Within DFT (r2SCAN), a neutral missing Ru atom in Mg2RuH6 (Fm-3m) is found to have a change of the net moment by a vacancy of 0.00 μB.

A neutral missing O atom in Zn3(BO3)2 (Pnnm) was studied in DFT (r2SCAN), where its change of the net moment by a vacancy equals 0.00 μB.

Within DFT (r2SCAN), a neutral missing Sc atom in Sc2IrO6 (P42/mnm) is found to have a change of the net moment by a vacancy of 3.06 μB.

A neutral missing O atom in BiNi2InO6 (R3) was studied in DFT (r2SCAN), where its change of the net moment by a vacancy equals 0.02 μB.

Within r2SCAN+rVV10, a neutral missing S atom in ordered BaTe0.5S0.5 (R-3m) is found to have a change of the net moment by a vacancy of 0.93 μB.

Within DFT (r2SCAN), a neutral S vacancy in Ac3AsS3 (R3c) is found to have a change of the net moment by a vacancy of 0.00 μB.

Within r2SCAN+rVV10, a neutral missing Se atom in Na6Sn2Se7 (C2/c) is found to have a change of the net moment by a vacancy of 0.00 μB.

A neutral missing Ca atom in CaRh3Si2 (Imma) was studied in DFT (r2SCAN), where its change of the net moment by a vacancy equals 0.00 μB.

Within DFT (r2SCAN), a neutral missing Te atom in Ga2SiTe (I-42d) is found to have a change of the net moment by a vacancy of 0.00 μB.

Within hybrid DFT (HSE06), a neutral missing O atom in ZnBeO2 (I-42d) is found to have a change of the net moment by a vacancy of 0.00 μB.